{"compound": "barium palladium oxide BaPdO3", "space_group": "Pm-3m", "system": "(310) face", "method": "DFT-r2SCAN", "surface energy γ [J/m²]": 0.93}
{"compound": "cesium lithium plutonium chloride CsLiPuCl5", "space_group": "C2/c", "method": "r2SCAN+U", "⟨V_Bader⟩(Cs) [Å3]": 39.4, "⟨V_Bader⟩(Li) [Å3]": 3.9, "⟨V_Bader⟩(Pu) [Å3]": 20.5, "⟨V_Bader⟩(Cl) [Å3]": 37.3}
{"compound": "hafnium indium nitride Hf2InN2", "space_group": "P2/m", "method": "rVV10", "remark": "doubtful: the cell and its end members may not have kept one structure", "energy relative to the composition-weighted average of In3N2 and Hf3N2 in their R-3m forms [meV atom⁻¹]": -173.3}
{"compound": "La-Cu-Ag compound LaCu4Ag", "space_group": "F-43m", "method": "DFT-r2SCAN", "400–700 nm absorption cross section per volume of a sphere in water in the small-particle limit [μm²/μm³]": 18, "700–1350 nm absorption cross section per volume of a sphere in water in the small-particle limit [μm²/μm³]": 7.6}
{"compound": "Cs2RuCl6", "space_group": "Fm-3m", "method": "r2SCAN + SOC", "orbital magnetic moment of ruthenium with spins along [0.03 1 −0.03] [Bohr magnetons]": 0.104, "orbital magnetic moment of chlorine with spins along [0.03 1 −0.03] [Bohr magnetons]": 0.007, "Ru orbital moment for magnetization along [101] [Bohr magnetons]": 0.103, "Cl orbital moment for magnetization along [101] [Bohr magnetons]": 0.006}
{"compound": "Ba-Au-Sn compound BaAuSn4", "space_group": "Cmcm", "method": "DFT-r2SCAN", "interband imaginary permittivity ε″ at 3 eV": 12, "interband imaginary permittivity ε″ at 5 eV": 4.3}
{"compound": "lanthanum silver aluminum germanide La2AgAl4Ge3", "space_group": "P-4m2", "method": "DFT-r2SCAN", "spectral width of the hyperbolic regime [eV]": 0.00, "average interband dielectric loss factor ε″ over the 800–2500 nm band": 53}
{"compound": "Sr-Mg-Zn-Ga compound SrMg2Zn2Ga2", "space_group": "R-3m", "method": "DFT-r2SCAN", "EFG Vzz (Ga) [×10²¹ V/m²]": 1.42, "quadrupole asymmetry parameter for gallium": 0.00, "magnitude of CQ(Ga) [MHz]": 5.85, "frequency of the uppermost Ga NQR line [MHz]": 2.93}
{"compound": "copper zinc germanide Cu12ZnGe3", "space_group": "P4/mmm", "method": "DFT-r2SCAN", "400–700 nm absorption cross section per volume of a sphere in water in the small-particle limit [μm²/μm³]": 26, "700–1350 nm absorption cross section per volume of a sphere in water in the small-particle limit [μm²/μm³]": 1.5}
{"compound": "YRh4B4", "space_group": "P42/nmc", "method": "DFT-r2SCAN", "√⟨u²⟩ per Cartesian component for Y at 0 K [angstrom]": 0.039, "√⟨u²⟩ per Cartesian component for Rh at 0 K [angstrom]": 0.034, "√⟨u²⟩ per Cartesian component for B at 0 K [angstrom]": 0.063}
{"compound": "calcium plutonium oxide CaPu4O12", "space_group": "C2/m", "method": "r2SCAN+U", "depth of the other spin channel's band edge below the valence band maximum [eV]": 0.84, "onset of opposite-spin states above the bottom of the conduction band [eV]": 0.68}
{"compound": "cubic gallium phosphide (110)/rhombohedral RbDyO2 (10-14)", "method": "r2SCAN+rVV10 with HSE06 band edges", "remark": "4f levels left out", "VBO (GaP − RbDyO2) [eV]": 2.23, "CBO (GaP − RbDyO2) [eV]": -0.591}